| Crystal | Symmetry | Method | Result |
|---|---|---|---|
| Sn4CdSe2Te3 | R3m | PBEsol | unit cell volume (hexagonal axes) 848.4 Å³; number of atoms in the cell 30 |
| BiCu2I5 | Cm | r2SCAN+rVV10 | cell volume V (16 atoms) 552.2 Å³ |
| Sr4SeS3 | Pm-3m | PBEsol | volume of the conventional unit cell 220.0 Å³; number of atoms in the cell 8; volume per atom 27.50 Å³ |
| RbKTl2S2 | Pm | r2SCAN | unit cell volume 199.6 Å³; number of atoms in the cell 6 |
| ZnFe4N5 | I-4 | r2SCAN | unit cell volume (20 atoms) 218.0 Å³ |
| Rb2SiTe3 | P-1 | r2SCAN+rVV10 | unit cell volume 480.4 Å³; number of atoms in the cell 12; volume per atom 40.03 Å³ |
| antiperovskite Fe3PtN | - | r2SCAN+rVV10 | volume of the unit cell (Z = 1) 56.40 Å³ |
| PbSi3 | P-4m2 | PBEsol | unit cell volume 96.56 Å³; number of formula units Z 1 |